Compound, Space group, Case, Method, Remark, Result
CuMg2GaS4, I-42m, F on S's site, r²SCAN with HSE06 band edges, -, (1+/0) defect level above the top of the valence band 1.83 eV; (1+/0) defect level below the bottom of the conduction band 1.13 eV; (0/1−) defect level above the top of the valence band 2.01 eV; (0/1−) defect level below the bottom of the conduction band 0.94 eV
1T-vanadium diselenide, -, -, BLYP, it relaxed far from the starting structure; without LO-TO splitting, highest-frequency Γ mode without LO–TO splitting 281 1/cm